First-principles data

RbHg₂InSe₄ in I222, #23 was studied in DFT-PBEsol, where its heat of formation equals -0.54 eV atom⁻¹.
Within DFT-r2SCAN, orthorhombic Bi₄Ti₃O₁₂ in Aea2, #41 is found to have a heat of formation of -2.28 eV atom⁻¹.
Within DFT-HSE06, Sc5GeSe5 in C2/m (remark: doubtful: it includes the strain energy of another functional's geometry) is found to have a heat of formation of -1.77 eV atom⁻¹.
Within r2SCAN+rVV10, Tl9InTe6 in I4/m is found to have a heat of formation of -0.37 eV atom⁻¹.
Within DFT-r2SCAN, Sc₆Zr₃Ti₇N₁₆ in R3̄m, #166 (no spin) is found to have a heat of formation of -2.02 eV atom⁻¹.
CdIn₂O₄ in R3m, #160 was studied in SevenNet-0 (machine-learned potential), where its heat of formation equals -1.47 eV atom⁻¹.
Within DFT-r2SCAN, Al₅P₃Se₃ in Pmm2, #25 is found to have a heat of formation of -0.86 eV atom⁻¹.
Ruddlesden-Popper Ba₂ZrO₄ was studied in SevenNet-l3i5 (machine-learned potential), where its heat of formation equals -3.05 eV atom⁻¹.
Within DFT-r2SCAN, BaIr₃Sn₂ in P6/mmm, #191 is found to have a heat of formation of -0.33 eV atom⁻¹.
Fe₂Cu₃Ge in P6₃/mmc, #194 was studied in DFT (LDA) (remark: doubtful: it includes the strain energy of another functional's geometry), where its heat of formation equals 0.20 eV atom⁻¹.
Cu₂HgSnTe₃Se in Cm, #8 was studied in r2SCAN+rVV10, where its heat of formation equals -0.20 eV atom⁻¹.
Within DFT-r2SCAN, Rb₂NaMg₂H₇ in I4/mmm, #139 is found to have a heat of formation of -0.30 eV atom⁻¹.
Within DFT-r2SCAN, BaSrScTiO₆ in F4̄3m, #216 is found to have a heat of formation of -3.25 eV atom⁻¹.
Within DFT-r2SCAN, YB₁₂ in Fm3̄m, #225 is found to have a heat of formation of -0.27 eV atom⁻¹.
AuHg2BSe4 in I-4 was studied in WC, where its heat of formation equals -0.07 eV atom⁻¹.
Within DFT-PBEsol, Nb₂MnPt₉ in P4/mmm, #123 is found to have a heat of formation of -0.55 eV atom⁻¹.